DFT results

Q: What does DFT (r2SCAN) give for cubic TaNiSi in F-43m (+2% (001) biaxial strain, out-of-plane dimension fixed)?
A: The density of states within about 0.2 eV of the Fermi level is 0.722 states/eV per atom, the mean Fermi velocity is 3.845 10⁵ m/s, the Drude plasma energy (mean over directions) is 4.573 eV, the Drude plasma energy (in the basal plane) is 4.557 eV, the Drude plasma energy (along c) is 4.605 eV and the resistivity times mean free path, ρλ (mean over directions) is 9.810 10⁻¹⁶ Ω m².

Task: estimate the r²SCAN+D3(BJ) result for Ag3VS2Se2 in Cmm2 (remark: doubtful).
Answer: mean electron effective mass 4.22 m_e

Task: estimate the r²SCAN+rVV10 result for tetragonal Rb2KOBr in P4/mmm.
Answer: mean Bader basin volume (Rb) 29.1 Å³, mean Bader basin volume (K) 23.3 Å³, mean Bader basin volume (O) 20.7 Å³ and mean Bader basin volume (Br) 50.2 Å³

Task: estimate the DD-RSH-CAM result for a phosphorus atom occupying a silicon lattice site (P_{Si}) in high-barium disilicate (crystallographic site 8f, atomic coordinates (0.07, 0.11, 0.77)).
Answer: transition level above valence band (+1/-1) 7.13 eV and transition level below conduction band (+1/-1) 1.99 eV

Task: estimate the DFT (r2SCAN) result for orthorhombic Pd2AgAu5 in Pbam.
Answer: interband ε2 (0.5 eV) 26, interband ε2 (0.75 eV) 9.7, interband ε2 (1 eV) 12, interband ε2 (1.25 eV) 19, interband ε2 (1.5 eV) 18 and interband ε2 (2 eV) 12

Task: estimate the DFT (r2SCAN) result for orthorhombic CaPdAg in Imma.
Answer: electrons per atom (filled shells, Pd 4d) 9.6, band centre from the Fermi level (filled shells, Pd 4d) -2.72 eV, electrons per atom (filled shells, Ag 4d) 9.9 and band centre from the Fermi level (filled shells, Ag 4d) -5.15 eV

Q: What does DFT-PBEsol give for Ti3Si in P42/n?
A: The net magnetic moment is 0.00 μB/atom.

Q: What does r²SCAN + spin-orbit coupling give for cubic rubidium hexabromostannate?
A: The undoped Seebeck coefficient (900 K) is -565 μV/K.